We ran r²SCAN+rVV10 on SrAgAs (space group No. 194) and found that its volume of the unit cell (Z = 2) is 146.7 Å³ and its volume per atom is 24.45 Å³.

We ran DFT (PBEsol) on VTaSi2 (space group No. 47) and found that its volume of the conventional unit cell is 56.57 Å³ and its number of atoms in the cell is 4.

When LaHfTaO6 (space group No. 149) is calculated with DFT (PBE), the unit-cell volume (Z = 1) is 130.9 Å³.

We ran r2SCAN meta-GGA on KCoZrS3 (space group No. 11) and found that its volume of the conventional unit cell (Z = 2) is 268.8 Å³.

When KInSTe (space group Pmm2) is calculated with PET-OMAD-S (machine-learned potential), the cell volume is 143.6 Å³ and the number of formula units Z is 1.

We ran r2SCAN meta-GGA on CrPt4Ga2 (space group P-1) and found that its volume of the unit cell is 212.1 Å³ and its number of formula units Z is 2.

We ran DFT (PBEsol) on Sr4BiSbO (space group Cmcm) and found that its conventional cell volume (28 atoms) is 849.2 Å³.

We ran r2SCAN meta-GGA on Na6CeO5 (space group No. 107) and found that its volume of the unit cell (24 atoms) is 339.4 Å³.

When ZrTe2 (space group R-3m) is calculated with HSE06+D3(BJ), the unit cell volume (hexagonal axes, Z = 3) is 261.4 Å³.

When CdBi2O6 (space group No. 162) is calculated with PET-OMat-S (machine-learned potential), the volume of the unit cell is 134.5 Å³ and the number of formula units Z is 1.

We ran PBE+D3(BJ) on CdSnMgO3 (space group No. 99) and found that its cell volume V (12 atoms) is 169.5 Å³.

We ran DFT (PBEsol) on AgLiHgSiTe4 (space group I-4) and found that its unit cell volume (16 atoms) is 480.6 Å³ and its volume per atom is 30.04 Å³.

We ran HSEsol on Ba4Mn4Sn3Ge (space group No. 107) (remark: not the ground state; doubtful) and found that its volume of the unit cell is 719.3 Å³, its number of formula units Z is 2 and its volume per atom is 29.97 Å³.

When In2AlGaO6 (space group No. 146) is calculated with SevenNet-0 (machine-learned potential), the cell volume V (hexagonal axes) is 337.9 Å³, the number of formula units Z is 3 and the volume per atom is 11.26 Å³.

We ran r2SCAN meta-GGA on LaPS3 (space group Pna21) and found that its cell volume (Z = 4) is 467.2 Å³ and its volume per atom is 23.36 Å³.

We ran r2SCAN meta-GGA on cubic BaPtAs and found that its volume of the conventional unit cell (12 atoms) is 309.4 Å³.

When ordered Si0.5Ge0.5 (space group No. 156) is calculated with PET-OMAD-S (machine-learned potential), the cell volume V is 127.3 Å³ and the number of atoms in the cell is 6.

When C3Bi2Se2 (space group No. 12) is calculated with r2SCAN meta-GGA, the unit cell volume (Z = 8) is 1281 Å³ and the volume per atom is 22.88 Å³.

When ScGa3O6 (space group No. 8) is calculated with DFT (PBEsol), the conventional cell volume is 211.2 Å³, the number of atoms in the cell is 20 and the volume per atom is 10.56 Å³.

We ran DFT-LDA on PtNiSi (space group No. 216) and found that its unit cell volume (Z = 4) is 167.8 Å³.

We ran r2SCAN meta-GGA on H-phase Ti2CS and found that its unit cell volume is 99.68 Å³, its number of atoms in the cell is 8 and its volume per atom is 12.46 Å³.

When rorisite (CaClF) (space group P4/nmm) is calculated with r2SCAN meta-GGA, the conventional cell volume (Z = 2) is 102.8 Å³.

We ran r2SCAN meta-GGA on Pd5Pt2Au (space group No. 12) and found that its unit cell volume is 247.4 Å³ and its number of formula units Z is 2.

We ran CHGNet 0.3.0 (machine-learned potential) on zinc-blende CdS (space group No. 216) and found that its volume of the unit cell is 209.5 Å³ and its number of atoms in the cell is 8.